We ran r2SCAN on MgCdSn8Se10 [P3m1] and found that its cell volume V is 646.5 Å³, its number of formula units Z is 1 and its volume per atom is 32.32 Å³.
We ran LDA on AlB3P4 [P-43m] and found that its cell volume V is 107.3 Å³ and its number of formula units Z is 1.
We ran HSE06 on B₂AsP [Pmc2₁, no. 26] and found that its cell volume V is 100.0 Å³ and its number of atoms in the cell is 8.
When Rb2PdCl2FBr [Amm2] is calculated with r2SCAN, the cell volume V (Z = 2) is 418.4 Å³.
We ran r2SCAN on USi₃ (uranium trisilicide) [Pm3̄m, no. 221] and found that its cell volume V is 64.24 Å³, its number of atoms in the cell is 4 and its volume per atom is 16.06 Å³.
When La3Rh2Ga2 [Pbcm] is calculated with r2SCAN, the cell volume V (28 atoms) is 658.3 Å³.
When RhNiCuSn [F4̄3m, no. 216] is calculated with HSE06, the cell volume V is 222.2 Å³ and the number of atoms in the cell is 16.
We ran PBEsol on Cs₂ZnCl₂F₃ [Cmmm, no. 65] and found that its cell volume V is 354.0 Å³ and its number of formula units Z is 2.
When Li₂ScAg₂ [C2/m, no. 12] is calculated with PBEsol, the cell volume V is 167.0 Å³, the number of atoms in the cell is 10 and the volume per atom is 16.70 Å³.
We ran r2SCAN+D3(BJ) on Ta₃Hf₄VSi₈ [Pmm2, no. 25] and found that its cell volume V (Z = 1) is 258.7 Å³.
We ran r2SCAN on Ti3W [Pm-3n] and found that its cell volume V (8 atoms) is 132.6 Å³.
We ran OFR2 on CdZnHg₂STe₃ [Amm2, no. 38] and found that its cell volume V is 486.3 Å³ and its number of formula units Z is 2.
We ran r2SCAN+rVV10 on Cs₃Sm₂TmSe₆ [C2/m, no. 12] and found that its cell volume V (Z = 2) is 778.6 Å³ and its volume per atom is 32.44 Å³.
When MnCo3As4 [P2/m] is calculated with r2SCAN, the cell volume V is 116.8 Å³, the number of atoms in the cell is 8 and the volume per atom is 14.60 Å³.
We ran r2SCAN+D3(BJ) on ordered SnS₀.₂SeTe₀.₈ [P3m1, no. 156] and found that its cell volume V is 425.1 Å³, its number of atoms in the cell is 15 and its volume per atom is 28.34 Å³.
When Sr₂Cu₃ [Cmcm, no. 63] is calculated with r2SCAN, the cell volume V (20 atoms) is 493.8 Å³.
We ran HSE06 on Au3Ag2 [C2/m] and found that its cell volume V (Z = 2) is 175.8 Å³.
When TlGaTe₂ (thallium gallium ditelluride) [P4/mmm, no. 123] is calculated with PBEsol, the cell volume V is 115.0 Å³ and the number of atoms in the cell is 4.
We ran r2SCAN on BaPd₂As₂ [P4/mmm, no. 123] and found that its cell volume V (5 atoms) is 111.5 Å³.
When Sr₂BiH [P4/nmm, no. 129] is calculated with r2SCAN+rVV10, the cell volume V is 222.2 Å³, the number of atoms in the cell is 8 and the volume per atom is 27.78 Å³.
When triclinic cupric tungstate [P1̄, no. 2] is calculated with SOGGA, the cell volume V (12 atoms) is 131.2 Å³ and the volume per atom is 10.93 Å³.
When Ni3P [I-4] is calculated with PBEsol, the cell volume V is 337.6 Å³ and the number of formula units Z is 8.
When GaAl₃O₆ [Ia3̄, no. 206] is calculated with HSE06, the cell volume V is 722.4 Å³ and the number of formula units Z is 8.
We ran r2SCAN on Pd₆SnBi₂ [I4mm, no. 107] and found that its cell volume V is 347.8 Å³ and its number of formula units Z is 2.
We ran r2SCAN on La₂V₂N₅ [C2/m, no. 12] and found that its cell volume V (18 atoms) is 242.3 Å³.
When GaAl4N5 [P63mc] is calculated with r2SCAN, the cell volume V is 212.0 Å³ and the number of formula units Z is 2.
We ran PBE on AuPdSnBi [P3m1, no. 156] and found that its cell volume V (4 atoms) is 94.15 Å³ and its volume per atom is 23.54 Å³.
We ran r2SCAN+D4 on Te₃S₂O₁₅ [P1̄, no. 2] and found that its cell volume V (Z = 2) is 494.8 Å³ and its volume per atom is 12.37 Å³.
We ran PBEsol on ZrCo₆Si₆ [P6/mmm, no. 191] and found that its cell volume V is 153.2 Å³, its number of atoms in the cell is 13 and its volume per atom is 11.79 Å³.
When In₂SnSb₃ [Cc, no. 9] is calculated with r2SCAN+rVV10, the cell volume V is 856.3 Å³, the number of atoms in the cell is 24 and the volume per atom is 35.68 Å³.
When PbSbO₂Br [P2₁/m, no. 11] is calculated with r2SCAN, the cell volume V (10 atoms) is 228.9 Å³.
When NbRu3Si2 [P4/mmm] is calculated with PBEsol, the cell volume V is 79.89 Å³, the number of atoms in the cell is 6 and the volume per atom is 13.32 Å³.